DFT results

CeCo3B2 (P6/mmm)
functional: r²SCANh
unit cell volume (6 atoms): 66.60 Å³
volume per atom: 11.10 Å³

triclinic Gd3 O7 U1 (P1̄)
functional: r²SCAN+U
unit cell volume: 322.5 Å³
number of atoms in the cell: 22
volume per atom: 14.66 Å³

orthorhombic ordered Hf₀.₅Ti₀.₅O₂ (Pmn2₁)
functional: MACE-MPA-0 (machine-learned potential)
unit cell volume: 230.8 Å³
number of atoms in the cell: 12

trigonal Bi2 Li3 Sm1 (P3̄m1)
functional: r²SCAN
unit cell volume: 139.6 Å³
number of atoms in the cell: 6
volume per atom: 23.26 Å³

orthorhombic Ba1 Pd1 Sn3 (Fmm2)
functional: GGA-PBEsol
unit cell volume: 529.7 Å³
number of atoms in the cell: 20

tetragonal Si5 Sn1 (I4̄m2)
functional: PET-OMAD-S (machine-learned potential)
unit cell volume (12 atoms): 265.3 Å³

half-Heusler ScAuSn
functional: GGA-PBEsol
unit cell volume: 264.5 Å³
number of atoms in the cell: 12
volume per atom: 22.04 Å³

tetragonal As1 Ba1 Cd1 F1 (P4/nmm)
functional: r²SCAN+rVV10
unit cell volume (8 atoms): 183.7 Å³
volume per atom: 22.96 Å³

Au3Ag2Cu2Al2 (P3m1)
functional: MACE-MPA-0 (machine-learned potential)
unit cell volume: 143.2 Å³
number of formula units Z: 1

rhombohedral Lu1 Rb1 Te2 (R3̄m)
functional: r²SCAN+rVV10
unit cell volume (hexagonal axes, Z = 3): 425.5 Å³
volume per atom: 35.46 Å³

tetragonal Cl3 Cs1 Li2 (P4̄m2)
functional: LDA
unit cell volume (6 atoms): 138.7 Å³

HfCo2Ga (Fm-3m)
functional: GGA-PBEsol
unit cell volume: 210.5 Å³
number of formula units Z: 4
volume per atom: 13.16 Å³